Simulation summary

- Ag8CuF6 (P-1): DFT-r2SCAN energy above the convex hull 82 meV atom⁻¹, atomization energy per atom 3.10 eV/atom, N(EF) 0.14 per eV per atom, unrenormalized Sommerfeld coefficient γ0 5.0 mJ/(mol K²), D_calc 8.00 g/cc